Simulation summary

r²SCAN run on orthorhombic Sc-Cu-Ga compound ScCu2Ga2 (space group Immm, No. 71) finished: cell volume V = 152.6 Å³, number of atoms in the cell = 10
PET-OMAD-S (machine-learned potential) run on monoclinic copper cadmium indium selenide (CuCd2InSe4) (space group Cm, No. 8) finished: volume of the unit cell (16 atoms) = 416.4 Å³
r2SCAN+U run on monoclinic CrMn2O8P2 (space group P21/c, No. 14) finished: unit cell volume (26 atoms) = 320.6 Å³
r²SCAN run on monoclinic rubidium barium tin selenide (Rb2BaSn2Se4) (space group C2/m, No. 12) finished: cell volume V = 625.7 Å³, number of formula units Z = 2
r²SCAN run on Ti4NiAg (space group P4/mmm) finished: unit-cell volume = 94.69 Å³, number of atoms in the cell = 6
r²SCAN run on orthorhombic yttrium germanide (YGe) (space group Cmcm, No. 63) finished: volume of the conventional unit cell (Z = 8) = 365.6 Å³
PET-OMAD-S (machine-learned potential) run on cubic AsCu3S4 (space group P-43m, No. 215) finished: volume of the conventional unit cell (8 atoms) = 142.6 Å³
r²SCAN run on monoclinic cadmium cobalt chromium sulfide (Cd7CoCr22S40) (space group C2, No. 5) finished: cell volume V = 2654 Å³, number of atoms in the cell = 140, volume per atom = 18.96 Å³
r²SCAN run on orthorhombic indium boride (In2B) (space group Cmcm, No. 63) finished: unit-cell volume (Z = 4) = 244.0 Å³
PET-OMat-S (machine-learned potential) run on trigonal ClCo2N (space group P3m1, No. 156) finished: conventional cell volume = 51.54 Å³, number of atoms in the cell = 4, volume per atom = 12.89 Å³
GGA-PBEsol run on NaCl-type zinc monosulfide finished: volume of the unit cell (Z = 4) = 126.7 Å³
SevenNet-0 (machine-learned potential) run on orthorhombic yttrium scandium germanide (YScGe2) (space group Amm2, No. 38) finished: unit cell volume = 169.6 Å³, number of atoms in the cell = 8, volume per atom = 21.20 Å³
r²SCAN run on Cr2Te3 (space group P-31c) finished: volume of the conventional unit cell (20 atoms) = 514.6 Å³
r²SCAN run on rhombohedral mercury manganese sulfide (HgMnS2) (space group R3m, No. 160) finished: volume of the unit cell (hexagonal axes, Z = 3) = 284.0 Å³
DFT-LDA run on half-Heusler lithium magnesium nitride finished: cell volume V = 118.2 Å³, number of atoms in the cell = 12
r²SCAN run on hexagonal Y-Zn-Pb compound YZnPb (space group P63/mmc, No. 194) finished: conventional cell volume = 289.2 Å³, number of formula units Z = 4
GGA-PBEsol run on WC-type ruthenium monocarbide finished: cell volume V = 19.29 Å³, number of atoms in the cell = 2
r²SCAN run on Cu2CdGeSe2S2 (space group P1) finished: volume of the unit cell (8 atoms) = 171.5 Å³, volume per atom = 21.44 Å³
r²SCAN run on Pt2CuAl2 (space group P3m1) finished: volume of the unit cell = 78.11 Å³, number of atoms in the cell = 5
DFT-LDA run on tetragonal Ag-Al compound Ag4Al (space group I4/m, No. 87) finished: unit-cell volume = 158.4 Å³, number of formula units Z = 2
r²SCAN run on tetragonal CaNNiSi (space group P4/nmm, No. 129) finished: unit cell volume = 111.3 Å³, number of atoms in the cell = 8
GGA-PBEsol run on tetragonal Ti-Co-Al compound TiCo2Al (space group P4/mmm, No. 123) finished: cell volume V = 191.0 Å³, number of atoms in the cell = 16, volume per atom = 11.94 Å³
SevenNet-l3i5 (machine-learned potential) run on trigonal ordered Ga0.5Al0.5P (space group P3m1, No. 156) finished: cell volume V (8 atoms) = 166.8 Å³, volume per atom = 20.85 Å³
r²SCAN run on orthorhombic barium yttrium copper oxide (BaYCuO3) (space group Cmcm, No. 63) finished: volume of the conventional unit cell = 408.7 Å³, number of atoms in the cell = 24
r²SCAN run on trigonal B2Ba4BrClO6 (space group P3m1, No. 156) finished: volume of the unit cell = 287.4 Å³, number of formula units Z = 1, volume per atom = 20.53 Å³
HSE run on hexagonal manganese molybdenum phosphide (MnMoP2) (space group P63/mmc, No. 194) (remark: doubtful) finished: cell volume V (Z = 2) = 125.9 Å³, volume per atom = 15.74 Å³
r2SCAN+D3(BJ) run on VMoS4 (space group Pm) finished: unit-cell volume (Z = 1) = 103.5 Å³, volume per atom = 17.26 Å³
r2SCAN+D3(BJ) run on trigonal ruthenium(IV) sulfide (space group P-3m1, No. 164) finished: conventional cell volume (3 atoms) = 49.82 Å³, volume per atom = 16.61 Å³
HSE run on Nb3V3C5N (space group P4/mmm) finished: unit-cell volume = 119.3 Å³, number of atoms in the cell = 12
r²SCAN run on orthorhombic Sr-Au-Bi compound Sr6Au5Bi (space group Cmmm, No. 65) finished: volume of the unit cell (Z = 2) = 697.0 Å³
r2SCAN+rVV10 run on triclinic BiS5Sb2 (space group P-1, No. 2) finished: unit cell volume = 439.4 Å³, number of atoms in the cell = 16
WC run on tetragonal GeMg3Se4 (space group I-42m, No. 121) finished: unit cell volume = 437.1 Å³, number of formula units Z = 2, volume per atom = 27.32 Å³